{"formula": "Al1 Lu1 Zn1", "sg": "Imma, #74", "xc": "r²SCAN+SOC", "energy of formation [eV/atom]": -0.5}
{"formula": "LaGeSb", "sg": "Cmcm", "xc": "r²SCAN+rVV10", "mean interband ε2 from 800 to 2500 nm": 24}
{"formula": "Sr5Bi2Te2S6", "sg": "P-3m1", "xc": "r²SCAN+rVV10", "shear modulus [GPa]": 25, "Young's modulus [GPa]": 62}
{"formula": "Y2Pd6In", "sg": "P-3m1", "xc": "SevenNet-0 (machine-learned potential)", "shear modulus (Hill average) [GPa]": 9.06, "Young's modulus (Hill average) [GPa]": 26.39, "elastic constant C11 [GPa]": 135.4, "elastic constant C12 [GPa]": 92.52, "elastic constant C13 [GPa]": 87.53, "elastic constant C33 [GPa]": 113.9}
{"formula": "Cs2 Er2 Pu1 S6", "sg": "C2/m, #12", "xc": "r²SCAN+rVV10", "volume [Å³/atom]": 30}
{"formula": "Cd1 Hg1 Mg2 S4", "sg": "I4̄2m, #121", "case": "N-on-S substitution (NS), under the most favorable growth conditions for the defect", "xc": "r²SCAN with HSE06 band edges", "formation energy with Fermi level in mid gap [eV]": 3.83}
{"formula": "Zr3Co2NiAl3", "sg": "P-62m", "xc": "r²SCAN with spin–orbit coupling", "orbital moments (spins along a, Co) [μB]": 0.043}
{"formula": "Mg1 O6 W1 Zr1", "sg": "P4₂nm, #102", "xc": "r²SCAN with spin–orbit coupling", "valence spin splitting [meV]": 0.00, "conduction spin splitting [meV]": 44}